Calculated properties

K$_{2}$CaP$_{2}$O$_{7}$ in No. 14 / r2SCAN meta-GGA / m*$_{h}$,b: 3.2 m_0 / hole effective mass at 11° from the a axis: 3.7 m_0 / m* of holes at 11° from the normal to (001): 12 m_0
SrAgAuZn2 in Imm2 / r2SCAN meta-GGA / imaginary part of the interband dielectric function at 0.5 eV: 78 / imaginary part of the interband dielectric function at 0.75 eV: 56 / imaginary part of the interband dielectric function at 1 eV: 43 / imaginary part of the interband dielectric function at 1.25 eV: 30 / imaginary part of the interband dielectric function at 1.5 eV: 21 / imaginary part of the interband dielectric function at 2 eV: 9.6
Hf$_{5}$N$_{4}$ in No. 164 / r²SCAN, for the best-conducting or the mean polarisation (remark: above a zero of ε1 at 3.50 eV that is too damped to count) / ħω_p of the lowest plasmon (most conductive polarisation or polarisation average): 18.63 eV
beta-platinum(IV) oxide, conduction-band electrons / HSE06 + spin-orbit coupling / thermopower at 900 K for a doping level of 1e+18 cm⁻³: -839 μV K⁻¹ / thermopower at 900 K for a doping level of 1e+19 cm⁻³: -641 μV K⁻¹ / thermopower at 900 K for a doping level of 1e+20 cm⁻³: -443 μV K⁻¹ / thermopower at 900 K for a doping level of 1e+21 cm⁻³: -245 μV K⁻¹
Ag$_{2}$CdO$_{4}$ in No. 141 / r2SCAN meta-GGA / c$_{V}$(298 K): 0.357 kJ/(kg K)
SbAsOS2 in Cmc21 / HSE06+D3(BJ) / V/N: 20.0 A^3/atom
NbO in Pm-3m, Nb 3d core level, reference: niobium, in space group 229 / r2SCAN meta-GGA / Fermi-level-referenced binding energy (BE): 204.01 eV / ΔBE: 1.71 eV / initial-state contribution to the core-level shift: 1.91 eV / core-hole screening contribution to the binding energy shift: -0.19 eV
C$_{15}$H$_{13}$ClN$_{4}$O in No. 2 / r²SCAN+rVV10 / V/N: 9.9 A^3/atom
chromium mononitride in No. 87, Co-on-Cr substitution (Co$_{Cr}$), 1 in every 12 substituted / DFT (PBEsol) / substitutional energy: 1.14 eV
Sr$_{5}$Bi$_{2}$Te$_{2}$S$_{6}$ in No. 164 / r²SCAN+rVV10 / shear modulus: 25 GPa / Young modulus: 62 GPa
BaNi$_{3}$Au$_{2}$ in No. 191 / r2SCAN meta-GGA / shear modulus: 44.8 GPa / Young modulus: 117 GPa / lateral contraction ratio ν: 0.31 / crystal density: 10.9 g/cm³ / inverse volume compressibility: 100 GPa / universal anisotropy: 0.11
Ag2TeSe3 in Immm / HSE06 hybrid DFT / computed electronic band gap: 0.00 eV